Calculated properties

Crystal, Symmetry, Functional, Result
Cu3Nb2O8, P-1, r2SCAN, volume of the conventional unit cell 171.5 Å³; number of atoms in the cell 13
La2CuPd5Ni4, Cmmm, r2SCAN, volume of the conventional unit cell (24 atoms) 393.6 Å³
C2LaSc, C2/m, r2SCAN+rVV10, volume of the conventional unit cell 304.5 Å³; number of atoms in the cell 16
GeLu4O14Si3, Pm, r2SCAN+rVV10, volume of the conventional unit cell 271.7 Å³; number of formula units Z 1; volume per atom 12.35 Å³
GeO6SiSn, P1, PBEsol, volume of the conventional unit cell (9 atoms) 129.6 Å³
Cs3P7, P4_1, r2SCAN, volume of the conventional unit cell 1416 Å³; number of formula units Z 4
C2Nb7, P-1, r2SCAN, volume of the conventional unit cell (Z = 4) 558.7 Å³
BeAg2TiS4, I-42m, HSE06, volume of the conventional unit cell 325.1 Å³; number of atoms in the cell 16
KO3Ru, Pm-3m, PBEsol, volume of the conventional unit cell (5 atoms) 57.30 Å³
RbOsO3, P-6m2, r2SCAN, volume of the conventional unit cell 166.9 Å³; number of atoms in the cell 10
Al2Cd, P-3m1, r2SCAN, volume of the conventional unit cell 54.39 Å³; number of atoms in the cell 3
MnO6SrW, P312, SevenNet-l3i5 (machine-learned potential), volume of the conventional unit cell (9 atoms) 125.0 Å³
V4CrW, P2/m, HSE12s, volume of the conventional unit cell (6 atoms) 78.73 Å³
Mg4O5Zn, C2/m, PBEsol, volume of the conventional unit cell 188.2 Å³; number of atoms in the cell 20
CuLuSn, F-43m, r2SCAN, volume of the conventional unit cell 255.0 Å³; number of formula units Z 4; volume per atom 21.25 Å³
BiF4Rb, P-3m1, HSE06, volume of the conventional unit cell 223.7 Å³; number of formula units Z 2